Computed values

With PBEsol on HSE06 bands, we obtain for holes in YVO4 (I41/amd) (remark: At their thermal speed the carriers would travel less than 0.5 nm between collisions, so transport in bands, which the calculation assumes, doesn't hold) a multivalley density of states effective mass (300 K) of 5.8 m0, a band-edge effective density of states at T = 300 K of 35 ×10¹⁹ per cm³, a model-predicted Seebeck coefficient α at a doping level of 1e18 cm⁻³ and T = 300 K of 650 uV/K, a modeled (S²σ)_max at 300 K of 3.4 μW/(cm K²), an ε_inf of 3.80 and an ε_s of 11.5.